* SrMnSi4O10 (P4/ncc, #130): r²SCAN+U density of states effective mass for electrons 0.68 m0, effective density of states in the conduction band at 300 K 1.4e+19 per cm³, separation between the lowest conduction band and the next one of the same spin 0.34 eV, hole mass 43 m0, density of states effective mass of holes 16 m0, VB effective density of states at 300 K 1.6e+21 per cm³
* BN1−xPx (x = 0.375) (P63/mmc, #194), random solid solution: r²SCAN+rVV10 (remark: The cell didn't keep the structure that is given, since its atoms moved up to 1.5 Å from their sites, the atoms of one kind of site moved 0.48 Å together and it was strained by 20%, so its values are those of a distorted form) cell volume per atom 13 Å3/atom
* Ta2O5 (C2/m), at 600 K: DFT-r2SCAN median group speed of heat-carrying modes in the direction of best heat conduction 4.5 km/s, median phonon lifetime (heat-carrying modes, κ_max direction) 0.91 ps
* TaRuGe (Ima2, #46): DFT-r2SCAN DOS at the Fermi level 0.51 per eV per atom
* RbNaMgO2 (C2/c), at 10 GPa: HSE12 computed bandgap 5.5 eV
* Cs2Te5 (Cmcm, #63): HSE06 + SOC thermopower of the undoped material at 600 K assuming DOS-proportional scattering 49 uV/K, thermopower of the undoped material at 900 K assuming DOS-proportional scattering -66 uV/K
* V2Ru3Ge (Cmmm, #65): DFT-r2SCAN Curie temperature 239 K, mean-field critical temperature 338 K, TCW 121 K, spin-wave bandwidth 418 meV
* SrIn2NpBr8 (P2/m, #10): r²SCAN+rVV10 formation energy -1.5 eV per atom
* Cu15Fe3Sc16Ti2O37N2 (P-62m): r²SCAN+U magnetisation with non-collinear order allowed 0.00 T, ΔE = E(FM) − E(lowest order, noncollinear included) 526 meV per magnetic atom
* CaPuO2I (P21/m, #11): r²SCAN shifted to the HSE06 gap absorption threshold for vertical transitions at α = 1 μm⁻¹ 3.05 eV, computed offset of the absorption onset above the band gap 0.05 eV, absorption threshold for vertical transitions at α = 10 μm⁻¹ 3.11 eV, direct contribution to the absorption coefficient at 589 nm 0.00 per μm, maximum theoretical PV efficiency for a 0.5-micrometer-thick absorber (direct absorption only) 4.1 %
* AgBiS2 (R-3m), electrons: r²SCAN + SOC (remark: The undoped crystal's own electrons and holes change the coefficient by 10 μV/K or more up to 10¹⁹ per cm³ at 600 K and up to 10²⁰ at 900 K, and the second set's often at heavier doping and lower temperature too. Those values, of which some even have their sign reversed, hang on the gap, and on giving electrons and holes the same relaxation time. r2SCAN usually makes a gap too narrow. HSE06 gives these bands a gap of 0.67 eV) maximum PF/τ at 900 K with a Seebeck coefficient of at least 100 μV/K in magnitude 27 ×10¹⁰ W/(m K² s)
* LaIr3Ni2 (P6/mmm, #191): DFT-PBEsol lowest q = 0 optical phonon frequency ν_opt (minus sign if imaginary) 63.69 cm⁻¹, e-ph resistivity at 300 K (I ∥ ab) 23.27 μΩ·cm, c-axis electron-phonon resistivity at 300 K 25.68 μΩ·cm, electron-phonon mass enhancement parameter λ 0.460, conduction-electron mean free path at 300 K 4.277 nm
* Y3In3Al (C2/m, #12): DFT-r2SCAN main component Vzz of the EFG tensor at Al 1.03 ×10²¹ V/m², asymmetry parameter η of the Al EFG tensor 0.10, magnitude of the Al quadrupole coupling constant 3.64 MHz, highest NQR transition frequency for Al 1.09 MHz
* EuAg2GaGe (I4mm): DFT-r2SCAN (remark: without LO-TO splitting) ω_max(Γ) 228 cm⁻¹
* In2Sn3S7 (P21/m, #11): DFT-r2SCAN energy separation ΔE to the next valence band 0.24 eV
* Bi2O3 (bismuth(III) oxide) (I-43d, #220): DFT-r2SCAN formation energy -1.1 eV per atom; vs expt.: Bi2O3 (P21/c): formation enthalpy = -573.9 kJ/mol, or -1.19 eV/atom
* Li3AlF6 (Pm-3n): r²SCAN0 formation energy -3.5 eV per atom; vs expt.: Li3AlF6 (B): formation enthalpy = -808.7 kcal/mol (298 K)
* YNiAuZn (R3m, #160): DFT-r2SCAN lowest q = 0 optical phonon frequency ν_opt (minus sign if imaginary) 91.27 cm⁻¹
* Be2Si2As3P (C2), O on As's site, site 2a at 0 0.24 0: DFT-HSE06 charge-state transition level (+1/−1) referenced to the VBM 1.18 eV, charge-state transition level (+1/−1) under the CBM 0.42 eV
* Fe3Pd4Cu (I4/mmm, #139): DFT-r2SCAN total magnetic moment per atom 1.4 Bohr magnetons per atom
* Sc4RhPt3 (P4/mmm, #123): DFT-r2SCAN DOS at the Fermi level 0.53 per eV per atom
* NbN (niobium nitride) (Fm-3m, #225): revTPSS formation energy -1.1 eV per atom; vs expt.: NbN (phase not stated): formation enthalpy = -235.1 kJ/mol (298 K)
* C8H14O6 (P21, #4): r²SCAN+rVV10 energy above the hull (EAH) 184 meV per atom, cohesive energy (E_coh) 4.51 eV per atom, volumetric mass density 1.46 g/cc
* trirutile cobalt tantalate: r²SCAN+U ΔE to next VB (same spin) 0.00 eV